First-principles data

| compound | space group | functional | remark | M_tot [μB per formula unit] |
|---|---|---|---|---|
| rhombohedral SmKS₂ | R3̄m | r²SCAN+rVV10 | 4f moments left out | 0.00 |
| tetragonal Co₂LaSrN₂ | P4₂/nnm | DFT-r2SCAN | - | 0.00 |